Rb3PdH5 in P4/mbm, interstitial H, in equilibrium with the phases into which the crystal would decompose; r2SCAN with HSE06 band edges; midgap formation energy 0.96 eV
Al2O3 in Pna21, F-for-O substitution, Wyckoff 4a (0.02, 0.82, 0.13), at the chemical potential limit that most favors the defect; r2SCAN with HSE06 band edges (remark: further charges may be stable); midgap formation energy -0.08 eV
1T-HfSe2 in P-3m1, Ta-for-Hf substitution, at the chemical potential limit most favorable to the defect; r2SCAN+rVV10 with HSE06 band edges; midgap formation energy 0.38 eV
CuAlGeS4 in I-4, F on S's site, in the growth that favours it most; r2SCAN with HSE06 band edges; midgap formation energy 1.89 eV